Simulation summary

Compound	Space group	Theory	Result
Ba4Sb3	I-43d	GGA-PBEsol	unit cell volume 1101 Å³; number of formula units Z 4
Na2CrO4	R-3	LDA	unit cell volume (hexagonal axes) 1764 Å³; number of atoms in the cell 126
orthorhombic GaAl2As3	Imm2, no. 44	PET-MAD-S 1.6 (machine-learned potential)	unit cell volume (12 atoms) 274.7 Å³
trigonal Y3SbTe2	P-3m1, no. 164	r2SCAN+rVV10	unit cell volume 175.0 Å³; number of atoms in the cell 6
rhombohedral Nb2V3Mo	R-3m, no. 166	r2SCAN+rVV10	unit cell volume (hexagonal axes) 278.7 Å³; number of atoms in the cell 18
tetragonal Ga4NSbPAs	I-4, no. 82	r²SCAN	unit cell volume (16 atoms) 319.1 Å³
trigonal KRaBaPt	P3m1, no. 156	r2SCAN+rVV10	unit cell volume (4 atoms) 211.0 Å³; volume per atom 52.76 Å³
trigonal MgHgZn2O4	P3m1, no. 156	MACE-MPA-0 (machine-learned potential)	unit cell volume 109.3 Å³; number of atoms in the cell 8
Rb2MgGeCl6	Fm-3m	r2SCAN+rVV10	unit cell volume 1059 Å³; number of formula units Z 4
FeCo8Se3S5	I4mm	GGA-PBE	unit cell volume (Z = 2) 501.0 Å³; volume per atom 14.74 Å³
Y3Cr8Al28	C2/m	r²SCAN	unit cell volume 1272 Å³; number of formula units Z 2
monoclinic HfZrS3Se	Cm, no. 8	rVV10	unit cell volume (12 atoms) 284.6 Å³
kesterite Ag2ZnSiSe4	-	r2SCAN+rVV10	unit cell volume (Z = 2) 379.7 Å³
orthorhombic Ti2CoNi	Amm2, no. 38	SevenNet-0 (machine-learned potential)	unit cell volume (16 atoms) 216.5 Å³
Al4Sb3P	P-43m	PET-OMat-S+D3(BJ) (machine-learned potential)	unit cell volume 213.1 Å³; number of atoms in the cell 8
Ba2RuPbO6	P4/mmm	GGA-PBE	unit cell volume (10 atoms) 153.5 Å³
hexagonal MgZnIn	P-62m, no. 189	r2SCAN-L	unit cell volume (9 atoms) 181.5 Å³
rhombohedral NaLaHf2O6	R3, no. 146	SevenNet-l3i5 (machine-learned potential)	unit cell volume (hexagonal axes, Z = 3) 405.7 Å³
monoclinic LaY2IrCl3	P21/m, no. 11	r2SCAN+rVV10	unit cell volume (Z = 2) 390.5 Å³
hexagonal Gd6NiTe2	P-62m, no. 189	r2SCAN+rVV10	unit cell volume 242.6 Å³; number of atoms in the cell 9; volume per atom 26.96 Å³
orthorhombic Na2LiS3	Amm2, no. 38	PET-OMat-S+D3(BJ) (machine-learned potential)	unit cell volume (24 atoms) 471.0 Å³
Sc5Ga3	P63/mcm	r²SCAN	unit cell volume 336.3 Å³; number of formula units Z 2
orthorhombic TlBaPO4	Pnma, no. 62	HSEsol	unit cell volume (28 atoms) 463.7 Å³; volume per atom 16.56 Å³
tetragonal La4Ti2MgZnN2	I4/mmm, no. 139	MACE-MPA-0 (machine-learned potential)	unit cell volume 456.0 Å³; number of atoms in the cell 20; volume per atom 22.80 Å³